Calculations on Fe3Te4 [R-3] with DFT-r2SCAN yield an elastic stiffness constant C15 of -0.2 GPa.
Calculations on Sn3NO4F3 [R3] (at 2.5 GPa) with PET-OMAD-S (machine-learned potential) yield a min. optical phonon freq. at Γ (imag. as negative) of 55.81 cm^-1.
With DFT-r2SCAN, we obtain for tetragonal Hf2MnGa [P4/mmm, tetragonal] a ħω_p of 2.81 eV, a root-mean-square Fermi velocity of 5.28 ×10⁵ m/s, a ρ0 × λ of 33.8 ×10⁻¹⁶ Ω m², a minimum unscreened plasma frequency of 2.72 eV, an ωp,max of 2.97 eV and a resistivity scaling figure of merit ρλ for the best axis of 27.7 ×10⁻¹⁶ Ω m².
Calculations on a lithium substitutional on strontium (Li_Sr) in orthorhombic Sr2TaN3 [Cmc21, orthorhombic] with r2SCAN with HSE06 band edges (remark: further charges may be stable) yield a ZPL of the conduction-band-to-defect transition (initial charge state 0) of 2.55 eV, a lattice reorganization energy λ (e⁻ capture, initial q = 0) of 0.40 eV, a ⟨ħω⟩ (e⁻ capture, initial q = 0) of 62 meV, a classical energy barrier to non-radiative electron capture by the defect in charge state 0 of 2.88 eV, an Eem (radiative e⁻ capture, initial charge 0) of 2.15 eV and an emission bandwidth at 300 K for electron capture by a center of charge 0 of 0.41 eV.
Calculations on melilite-type Eu2MnSi2O7 with r2SCAN+U yield a computed Eg^dir of 0.11 eV.
With HISS, we obtain for tetragonal Y2HfC3 [I4/mmm, tetragonal] a mean density of states in a window of roughly ±0.2 eV centred on EF of 0.510 states/eV per atom.
Calculations on tetragonal Sr2RhAuN [P4/mmm, tetragonal] with DFT-PBEsol yield a mean density of states in a window of roughly ±0.4 eV centred on EF of 0.377 states/eV per atom.
With r2SCAN+rVV10, we obtain for tetragonal Sr5BiP2 [I4/mcm, tetragonal] an elastic stiffness constant C11 of 75.2 GPa, an elastic stiffness constant C12 of 22.9 GPa, an elastic stiffness constant C13 of 17.9 GPa, an elastic stiffness constant C33 of 63.4 GPa, an elastic stiffness constant C44 of 26.0 GPa and an elastic stiffness constant C66 of 34.3 GPa.
Calculations on fcc Ir with DFT-r2SCAN yield an average Bader charge of Ir of 0.00 e.
Calculations on Ba2TiNbO6 [P4/mmm] with SevenNet-l3i5 (machine-learned potential) yield a min. optical phonon freq. at Γ (imag. as negative) of -146.7 cm^-1.
Calculations on monoclinic ScMg2Ag8 [C2/m, monoclinic] with DFT-r2SCAN yield a σ_abs/V for a small spherical nanoparticle in water at λ = 400–700 nm of 17 μm²/μm³ and a σ_abs/V for a small spherical nanoparticle in water at λ = 700–1350 nm of 3.4 μm²/μm³.
With r2SCAN+U, we obtain for monoclinic Sr2ScWO6 [P21/c, monoclinic] a 3d orbital population per Sc atom (occupied states) of 1.3, an occupied Sc 3d band centre relative to the VBM of -4.72 eV, a 5d orbital population per W atom (occupied states) of 3.3, an occupied W 5d band centre relative to the VBM of -5.42 eV, a 2p orbital population per O atom (occupied states) of 5.1 and an occupied O 2p band centre relative to the VBM of -4.23 eV.
With DFT-PBEsol, we obtain for orthorhombic SrPbHf2O6 [Imm2, orthorhombic] a photon energy at which the absorption coefficient reaches 10 μm⁻¹ of 3.956 eV, a reflectance at 589 nm of 17.95 %, a 589 nm refractive index of 2.470, an extinction coefficient κ (λ = 589 nm) of 0.000, a 193 nm refractive index of 2.256 and an extinction coefficient κ (λ = 193 nm) of 1.877.
Calculations on In2Ga4Sn3 [C2/m] with DFT-r2SCAN yield a 5s orbital population per In atom (occupied states) of 1.3, an occupied In 5s band centre relative to EF of -4.75 eV, a 5p orbital population per In atom (occupied states) of 1.7, an occupied In 5p band centre relative to EF of -3.77 eV, a 4s orbital population per Ga atom (occupied states) of 1.2 and an occupied Ga 4s band centre relative to EF of -5.89 eV.
Calculations on YNiAl2 [Cmcm] with DFT (LDA) yield an E_f of -0.7 eV per atom.
With DFT-r2SCAN, we obtain for tetragonal Fe3Sn [I4/mmm, tetragonal] a magnetic polarization J of 1.65 T and a spin polarization at the Fermi level of -47 %. As measured, Fe3Sn (P63/mmc) has a saturation magnetisation of 1.48 T (300 K).
With DFT-r2SCAN, we obtain for hexagonal MnNi6Zn [P-6m2, hexagonal] a magnetic polarization J of 0.93 T and a spin polarization at the Fermi level of -42 %.
With DFT-r2SCAN, we obtain for orthorhombic WMn2B4 [Immm, orthorhombic] a ratio of the two largest principal plasma energies (smaller/larger) of 1, a planar-surface αs of 42 %, a luminous transmittance in daylight (200 nm film) of 0.00 %, a plasmonic quality factor −ε1/ε2 at 555 nm of 0.00, a reflectance at 555 nm of 54 % and a difference in reflectivity between polarization directions at a wavelength of 555 nm of 0 points.
With DFT-r2SCAN, we obtain for orthorhombic La4RhPt3 [Pmm2, orthorhombic] a product of resistivity and electron mean free path along the least favourable axis of 21.9 ×10⁻¹⁶ Ω m².
With DFT-PBEsol, we obtain for triclinic LiBaYICl5 [P1, triclinic] (on the lattice of LiBaBiICl5) (remark: doubtful) an effective mass of electrons of 1.83 m₀.
Calculations on C3H9In [R-3] with r2SCAN+rVV10 yield a me* (DOS) of 0.73 m₀, an effective DOS Nc (T = 300 K) of 1.6e+19 cm^-3, an energy offset of the second conduction band from the first of 0.65 eV, an effective mass (holes) of 8.3 m₀, a mdh* of 13 m₀ and a hole effective density of states (Nv) at 300 K of 1.2e+21 cm^-3.
With r2SCAN0, we obtain for covellite CuS [P63/mmc, hexagonal] a lattice parameter along the a axis of 3.786 Å and a lattice parameter c of 16.348 Å. When it is measured, a = 3.79, c = 16.38 Å (covellite type (B18)).
Calculations on cubic ScCoBi [F-43m, cubic] with DFT-r2SCAN yield a 6p orbital population per Bi atom (occupied states) of 3.8 and an occupied Bi 6p band centre relative to EF of -3.30 eV.
With DFT-HSE06, we obtain for rhombohedral ordered Mg0.5Cd0.5O [R3m, rhombohedral] (at 4 GPa) a computed minimum direct band gap of 2.206 eV.